Simulation summary

DFT (r2SCAN) predicts that diamond cubic Si in Fd-3m has a band gap's slope at 300 K (by thermal expansion) of 0.01 meV/K, a band gap's zero point shift (by thermal expansion) of 9 meV and a band gap's shift at 300 K (by thermal expansion) of 9 meV.
DFT (r2SCAN) gives ordered In0.5Al0.5P in I-42d a band gap's slope at 300 K of -0.34 meV/K, a band gap's zero point shift of -69 meV, a band gap's shift at 300 K of -139 meV, a band gap's change from 0 to 300 K of -70 meV and a mean electronic permittivity of 8.40.
DFT (r2SCAN) predicts that calcite-type ScBO3 in R-3c has a band gap's slope at 300 K of -0.70 meV/K, a band gap's zero point shift of -692 meV, a band gap's shift at 300 K of -788 meV, a band gap's change from 0 to 300 K of -96 meV and a mean electronic permittivity of 3.60.
DFT (r2SCAN) predicts that Al4SiC4 in P63mc has a band gap's slope at 300 K (by thermal expansion) of 0.00 meV/K, a band gap's zero point shift (by thermal expansion) of 1 meV and a band gap's shift at 300 K (by thermal expansion) of 1 meV.
DFT (r2SCAN) gives ordered Hf0.25Zr0.75O2 in P1 a band gap's slope at 300 K (by vibrations at a fixed lattice) of -0.63 meV/K, a band gap's zero point shift (by vibrations at a fixed lattice) of -508 meV and a band gap's shift at 300 K (by vibrations at a fixed lattice) of -603 meV.